Computed values

Zr$_3$Zn$_3$C (Fd-3m), neutral C vacancy, in the carbon-rich limit
functional: DFT (r2SCAN)
energy of formation with atoms fixed at their unrelaxed positions: 2.58 eV
ΔM$_{tot}$: 0.0 Bohr magnetons

AuNZr3 (Pm-3m, No. 221)
functional: DFT (r2SCAN)
C11: 318 GPa
C12: 95.7 GPa
C44: 66.3 GPa

Ti$_3$NiIr$_2$In$_2$Al (Amm2), recoil-free γ-ray resonance absorption by iridium-193
functional: DFT (r2SCAN)
Ir IS vs. Ir metal: 1.13 mm/s

amorphous La$_{18.18}$Si$_{18.18}$O$_{63.64}$, H at an interstitial site
functional: hybrid DFT (HSE06)
remark: this method missed its lab check; a learned potential made the glass; only 2 of 6 sites gave a value
SD of vertical charge transition level from E$_{VBM}$ across defect sites (q: 0 → -1): 0.07 eV